DFT results

Na3LaTa4O12 [Im-3]
functional: GGA-PBEsol
volume of the conventional unit cell: 484.0 Å³
number of atoms in the cell: 40

LaIn3 [Pm-3m]
functional: r²SCAN
volume of the conventional unit cell: 108.3 Å³
number of formula units Z: 1

CdGaSiN3 [Cc]
functional: MACE-MPA-0 (machine-learned potential)
volume of the conventional unit cell (24 atoms): 288.3 Å³
volume per atom: 12.01 Å³

Ge2Si [Fm-3m]
functional: MACE-MPA-0 (machine-learned potential)
volume of the conventional unit cell (12 atoms): 234.5 Å³

CdCr2TiO6 [R3]
functional: r²SCAN
volume of the conventional unit cell (hexagonal axes, 30 atoms): 316.7 Å³
volume per atom: 10.56 Å³

Na3LaHo2Te6 [C2/m]
functional: r2SCAN+rVV10
volume of the conventional unit cell (Z = 2): 764.2 Å³

Cd3HgS4 [P3m1]
functional: PET-OMat-S (machine-learned potential)
volume of the conventional unit cell: 211.1 Å³
number of atoms in the cell: 8

fluorite-type PtAl2 [Fm-3m]
functional: HSE12s
volume of the conventional unit cell (Z = 4): 204.1 Å³

Y3Ge2Si2 [C2/m]
functional: r²SCAN
volume of the conventional unit cell (Z = 2): 297.3 Å³

BeCdSi2P4 [I-4]
functional: PET-OMAD-S (machine-learned potential)
volume of the conventional unit cell: 297.9 Å³
number of formula units Z: 2

cubic AlLaO3
functional: r²SCAN
volume of the conventional unit cell (Z = 1): 54.31 Å³

CsSc3Te4 [P6_3/mmc]
functional: r²SCAN
volume of the conventional unit cell: 487.8 Å³
number of formula units Z: 2

CuRuO3 [P2/m]
functional: r²SCAN
volume of the conventional unit cell: 215.4 Å³
number of formula units Z: 4

Ga2ScAlO6 [P1]
functional: GGA-PBEsol
volume of the conventional unit cell: 215.7 Å³
number of formula units Z: 2

TaNbCN [Pmm2]
functional: GGA-PBEsol
volume of the conventional unit cell: 86.33 Å³
number of formula units Z: 2

Cu2ScGaSe4 [I-42m]
functional: N12
volume of the conventional unit cell (Z = 2): 362.1 Å³